Cs₂Li₂SeTe (P4mm, no. 99) was studied in PBEsol, where its lowest optical phonon at the zone centre (negative if imaginary) equals 50.37 cm⁻¹, its mean electronic relative permittivity equals 4.767, its long-wavelength refractive index (mean over directions) equals 2.183 and its birefringence (extraordinary less ordinary index) equals -0.091. Cd2Hg3Te5 (R3m) (-1% biaxial strain in the (0001) plane) was studied in r²SCAN, where its lowest optical phonon at the zone centre (negative if imaginary) equals 16.16 cm⁻¹. Ba₂LuPO₆ (Fm3̄m, no. 225) was studied in PBEsol, where its lowest optical phonon at the zone centre (negative if imaginary) equals 136.2 cm⁻¹, its mean electronic relative permittivity equals 4.541, its long-wavelength refractive index (mean over directions) equals 2.131 and its birefringence (extraordinary less ordinary index) equals 0.000. Within PBEsol, Ti₂PdAg (P4/mmm, no. 123) is found to have a lowest optical phonon at the zone centre (negative if imaginary) of 91.46 cm⁻¹. Within PET-MAD-S 1.6 (machine-learned potential), ZrPdSn (F4̄3m, no. 216) (under biaxial strain of +1% in the (111) plane) is found to have a lowest optical phonon at the zone centre (negative if imaginary) of 169.0 cm⁻¹. LuInOSe₂ (P4/nmm, no. 129) (same cell size and shape as LaInOSe₂) was studied in PBEsol, where its lowest optical phonon at the zone centre (negative if imaginary) equals -32.25 cm⁻¹. Within r²SCAN, Sr2CuO4 (I4/mmm) (at 16 GPa) is found to have a lowest optical phonon at the zone centre (negative if imaginary) of 146.9 cm⁻¹. MgCdZn₂Se₄ (Pmm2, no. 25) was studied in PET-OMat-S (machine-learned potential), where its lowest optical phonon at the zone centre (negative if imaginary) equals 42.97 cm⁻¹, its mean lattice thermal conductivity at 300 K equals 6.356 W/(m K) and its mean lattice thermal conductivity at 300 K with a single isotope of each element equals 6.563 W/(m K). Within HSE06, MgSnCl6 (R-3) is found to have a lowest optical phonon at the zone centre (negative if imaginary) of 92.68 cm⁻¹. Within PET-OMat-S (machine-learned potential), RbPN₂ (Fd3̄m, no. 227) is found to have a lowest optical phonon at the zone centre (negative if imaginary) of -39.60 cm⁻¹. Ga3Al2AsSb4 (R3m) (-1.6% uniaxial strain along [0001]) was studied in PBEsol, where its lowest optical phonon at the zone centre (negative if imaginary) equals 32.27 cm⁻¹. Sr6S5 (C2/m) was studied in r²SCAN, where its lowest optical phonon at the zone centre (negative if imaginary) equals 85.57 cm⁻¹, its mean lattice thermal conductivity at 300 K equals 5.782 W/(m K) and its mean lattice thermal conductivity at 300 K with a single isotope of each element equals 5.810 W/(m K). Within PBEsol, LaRu₂Ga₂C (P4/mmm, no. 123) is found to have a lowest optical phonon at the zone centre (negative if imaginary) of 117.8 cm⁻¹. Within r²SCAN, PbSe₂ (Pa3̄, no. 205) is found to have a lowest optical phonon at the zone centre (negative if imaginary) of 17.51 cm⁻¹, a mean lattice thermal conductivity at 300 K of 0.572 W/(m K) and a mean lattice thermal conductivity at 300 K with a single isotope of each element of 0.572 W/(m K). Within PBEsol, SrAg₂Zn₂ (I4/mmm, no. 139) is found to have a lowest optical phonon at the zone centre (negative if imaginary) of 49.82 cm⁻¹. Within N12, beta-Ti₃Au is found to have a lowest optical phonon at the zone centre (negative if imaginary) of 100.2 cm⁻¹. Within r²SCAN, Mg2YSbO6 (R-3) is found to have a lowest optical phonon at the zone centre (negative if imaginary) of 166.2 cm⁻¹, a mean electronic relative permittivity of 3.334, a long-wavelength refractive index (mean over directions) of 1.826 and a birefringence (extraordinary less ordinary index) of 0.006. Within PBEsol, epsilon-Cu₃Sn (Pmmn, no. 59) is found to have a lowest optical phonon at the zone centre (negative if imaginary) of 91.29 cm⁻¹. Within EAM (force field), Ti3MoCo4 (R-3m) is found to have a lowest optical phonon at the zone centre (negative if imaginary) of 109.0 cm⁻¹. Within PET-MAD-S 1.6+D3(BJ) (machine-learned potential), Rb2CdF2Cl2 (I4/mmm) (at 3 GPa) is found to have a lowest optical phonon at the zone centre (negative if imaginary) of 60.35 cm⁻¹. Within MACE-MPA-0 (machine-learned potential), Ti2VSi2 (P4/mbm) (+1% uniaxial strain along [110]) is found to have a lowest optical phonon at the zone centre (negative if imaginary) of 120.6 cm⁻¹. Mg₃Al₃Sb₃SO₂ (Cm, no. 8) (same cell size and shape as Cd₃Al₃Sb₃SO₂) was studied in SevenNet-l3i5 (machine-learned potential), where its lowest optical phonon at the zone centre (negative if imaginary) equals -44.42 cm⁻¹. Within PBEsol, Ba₃V₂O₈ (R3̄m, no. 166) (-0.75% uniaxial deformation along [11̄00]) is found to have a lowest optical phonon at the zone centre (negative if imaginary) of 30.30 cm⁻¹, a mean electronic relative permittivity of 4.039 and a long-wavelength refractive index (mean over directions) of 2.010. Within PBEsol, VMo₃N₄ (P6̄m2, no. 187) is found to have a lowest optical phonon at the zone centre (negative if imaginary) of 132.4 cm⁻¹, a resistivity from phonons at 300 K (in the basal plane) of 13.34 μΩ cm, a resistivity from phonons at 300 K (along c) of 67.33 μΩ cm, an electron-phonon coupling constant λ of 0.652 and an electrons' mean free path at 300 K of 4.937 nm. Within PBEsol, TlScF₆ (R3̄, no. 148) (P = 5 GPa) is found to have a lowest optical phonon at the zone centre (negative if imaginary) of 71.44 cm⁻¹. Within PBEsol, LiTaF₆ (Fm3̄m, no. 225) is found to have a lowest optical phonon at the zone centre (negative if imaginary) of 13.19 cm⁻¹, a mean electronic relative permittivity of 2.047, a long-wavelength refractive index (mean over directions) of 1.431 and a birefringence (extraordinary less ordinary index) of 0.000. Within rVV10, HfNbSe₂Te₂ (P3̄m1, no. 164) is found to have a lowest optical phonon at the zone centre (negative if imaginary) of 22.84 cm⁻¹. Mg2BrI3 (Pm) (-3% uniaxial strain along [010]) was studied in rVV10, where its lowest optical phonon at the zone centre (negative if imaginary) equals 63.08 cm⁻¹. Within N12, Ba₂ScSbO₆ (Fm3̄m, no. 225) (under biaxial strain of +0.75% in the (001) plane) is found to have a lowest optical phonon at the zone centre (negative if imaginary) of 99.78 cm⁻¹, a mean electronic relative permittivity of 4.399, a long-wavelength refractive index (mean over directions) of 2.097 and a birefringence (extraordinary less ordinary index) of 0.003. SbNO (Cc, no. 9) was studied in r²SCAN, where its lowest optical phonon at the zone centre (negative if imaginary) equals 133.1 cm⁻¹. Within MACE-MPA-0 (machine-learned potential), Sr₄Ga₆O₁₂Te (I4̄3m, no. 217) (same cell size and shape as Sr₄Al₆O₁₂Te) is found to have a lowest optical phonon at the zone centre (negative if imaginary) of -54.67 cm⁻¹. WTiSe₃Te (P3m1, no. 156) was studied in rVV10, where its lowest optical phonon at the zone centre (negative if imaginary) equals 13.04 cm⁻¹.